First-principles data

Sc2Te2Se (R-3m, No. 166) by r²SCAN+rVV10 => M_tot 0.00 μB per formula unit
normal spinel MnGa2O4 by DFT-PBEsol => M_tot 0.00 μB per formula unit